DFT results

## BaAcPSe [R3m]
r2SCAN+rVV10 results
valence-band separation Ev1 − Ev2: 0.00 eV

## tetragonal Ga2PoSe4 [No. 87]
r2SCAN+rVV10 results
Vzz at the Se nucleus: -11.1 ×10²¹ V/m²
ηQ(Se): 0.31

## tetragonal Y8Si5As [No. 82]
DFT-r2SCAN results
elastic stiffness C16: -1.2 GPa

## triclinic C7H24NNaO5S2 [No. 2]
r2SCAN+rVV10 results
Vzz at the Na nucleus: -0.156 ×10²¹ V/m²
ηQ(Na): 0.23
Na quadrupolar coupling constant CQ (absolute value): 0.391 MHz
highest NQR transition frequency for Na: 0.197 MHz
Vzz at the N nucleus: -7.29 ×10²¹ V/m²
ηQ(N): 0.10

## trigonal ScNbN2 [No. 156]
PET-OMAD-S (machine-learned potential) results
Hill shear modulus: 140.5 GPa
polycrystalline Young's modulus (Hill): 353.4 GPa
highest Γ-point phonon frequency of the simulation cell: 683.0 cm^-1
relative energy vs. P63/mmc ordering: 211.6 meV/atom
ν (Hill average): 0.258
longitudinal acoustic velocity (polycrystalline average): 8.190 km s⁻¹

## Na2Cu2MnS4 [C2/m]
DFT-r2SCAN results
per-atom electron population of the occupied Cu(3d) states: 9.6
DOS-weighted average of E − EF over occupied Cu 3d states: -2.42 eV
per-atom electron population of the occupied Mn(3d) states: 5.3
DOS-weighted average of E − EF over occupied Mn 3d states: -3.36 eV
per-atom electron population of the occupied S(3p) states: 5.0
DOS-weighted average of E − EF over occupied S 3p states: -3.27 eV

## monoclinic Mg2CdI6 [No. 12], at 2 GPa
r2SCAN+D3(BJ) results
average volume per atom: 32.2 Å^3/atom

## Pd4SnSi3 [Pm]
DFT-r2SCAN results
ε2 at 0.5 eV excluding the intraband (Drude) term: 39
ε2 at 0.75 eV excluding the intraband (Drude) term: 23
ε2 at 1 eV excluding the intraband (Drude) term: 20
ε2 at 1.25 eV excluding the intraband (Drude) term: 18
ε2 at 1.5 eV excluding the intraband (Drude) term: 19
ε2 at 2 eV excluding the intraband (Drude) term: 20